DFT results

At the PBE+D4 level, BiSb3Se2TeS3 (Cm) shows a conventional cell volume (Z = 2) of 526.6 Å³ and a volume per atom of 26.33 Å³. At the MACE-MPA-0 (machine-learned potential) level, rock-salt MgSe (Fm3̄m) shows a unit cell volume of 166.4 Å³, a number of formula units Z of 4 and a volume per atom of 20.80 Å³. At the r²SCAN level, LiPt (P6̄m2) shows a cell volume V of 27.20 Å³, a number of atoms in the cell of 2 and a volume per atom of 13.60 Å³. According to r²SCAN, Mg₃Hf₅B₈ (P3̄m1) has a unit-cell volume of 415.4 Å³ and a number of atoms in the cell of 32.